Calculated properties

Formula; Space group; Functional; Result
HfMnRhIr; F-43m; DFT (r2SCAN); "elastic constant (C11) 257 GPa; elastic constant (C12) 174 GPa; elastic constant (C44) 109 GPa"
MoCo2Ir; Cmcm, No. 63; DFT (r2SCAN); "elastic constant (C11) 447 GPa; elastic constant (C12) 203 GPa; elastic constant (C13) 161 GPa; elastic constant (C22) 476 GPa; elastic constant (C23) 125 GPa; elastic constant (C33) 492 GPa"